Computed values

AlGeTe [R-3m, No. 166], calculated at 600 K
functional: r2SCAN+rVV10
lattice contribution to the thermal conductivity along a within one grain of size 100 nm: 7.4 W/(m·K)
intragranular κ_lat along the b axis (grain size 100 nm): 7.4 W/(m·K)
phonon thermal conductivity in the c direction inside one 100 nm grain: 0.51 W/(m·K)

SrCaPd [Pnma, No. 62]
functional: r2SCAN
density of states at the Fermi level: 0.57 per eV per atom

WRe(212) surface [P4/nmm, No. 129]
functional: r2SCAN
WF: 4.56 eV

La2AuO4 [I4/mmm, No. 139]
functional: r2SCAN
Drude plasma frequency: 3.91 eV
rms band velocity at the Fermi level: 12.2 ×10⁵ m/s
product of electrical resistivity ρ and carrier mean free path λ: 39.1 ×10⁻¹⁶ Ω m²
smallest intraband plasma frequency: 0.02 eV
plasma frequency along the direction where it is highest: 4.79 eV
best-axis ρλ: 26.1 ×10⁻¹⁶ Ω m²

SrWN3 [P1, No. 1]
functional: r2SCAN
max. thickness-shear k²: 16.1 %
largest effective e31 of a substrate-clamped film: 1.37 C/m2
maximum thin-film energy harvesting figure of merit: 10.7 GPa

YRhIr2B2 [Cmmm, No. 65]
functional: r2SCAN
ε2 at 633 nm: 21

Fe8Co2Ge [C2/m, No. 12]
functional: r2SCAN
mass per unit volume: 8.18 g/cm3
decomposition energy (negative if stable): 35 meV atom⁻¹
cohesive energy (E_coh): 4.69 eV atom⁻¹
density of states at the Fermi level: 0.40 per eV per atom

BaGe3 [P6_3/mmc, No. 194]
functional: r2SCAN
average on-site force constant of Ba: 55 N/m
average on-site force constant of Ge: 78 N/m

Zn2CdIn3P3Se3 [Cm, No. 8]
functional: HSE06
directional harmonic mean hole mass ⟨1/mh*⟩⁻¹: 0.231 m_0
ΔH_mix relative to CdInPSe (R3m) and ZnInPSe (R3m): -1.712 meV atom⁻¹

MgHfZr [P4/nmm, No. 129]
functional: r2SCAN
Drude plasma frequency: 3.38 eV
rms band velocity at the Fermi level: 3.29 ×10⁵ m/s
product of electrical resistivity ρ and carrier mean free path λ: 15.6 ×10⁻¹⁶ Ω m²
smallest intraband plasma frequency: 2.28 eV
plasma frequency along the direction where it is highest: 3.81 eV
best-axis ρλ: 12.2 ×10⁻¹⁶ Ω m²

La3Ni7Ga2 [R-3m, No. 166]
functional: r2SCAN
lanthanum 5d occupation number per atom: 2.5
mean energy of the filled lanthanum 5d states measured from the Fermi level: -2.59 eV
lanthanum 4f occupation number per atom: 0.2
mean energy of the filled lanthanum 4f states measured from the Fermi level: -1.77 eV
nickel 3d occupation number per atom: 8.8
mean energy of the filled nickel 3d states measured from the Fermi level: -1.92 eV

AlSCl7 [Pc]
functional: r2SCAN+rVV10
computed electronic band gap: 3.07 eV

Pb2CdI6 [P-31m, No. 162], at 6 gigapascals
functional: HISS+SOC
computed electronic band gap: 2.10 eV

P63/mmc BN(0001) on P-3m1 La2O3(0001)
functional: r2SCAN+rVV10
separation work: 0.511 J/m^2
shortest film–substrate distance: 1.52 Å
interface dipole potential: 0.725 eV

Zr3Ga3Al2 [Pmmm]
functional: HSE06
formation energy per atom: -0.58 eV atom⁻¹

Mg2ZnAs2 [P3m1]
functional: r2SCAN
κph,a (300 K, r2SCAN BTE): 2.07 W/(m·K)
κ_lat,b (300 K, BTE, r2SCAN): 2.07 W/(m·K)
r2SCAN BTE lattice thermal conductivity along c at 300 K: 1.20 W/(m·K)
phonon mean free path at which the normalized cumulative κL reaches 0.5 (BTE with r2SCAN, T = 300 K): 8.8 nm
directionally averaged lattice thermal conductivity κl at 300 K for a monoisotopic composition (Peierls–Boltzmann equation, r2SCAN): 1.80 W/(m·K)
relative weight of four-phonon processes in the scattering of heat-conducting phonons at 300 K (r2SCAN Boltzmann transport): 12.1 %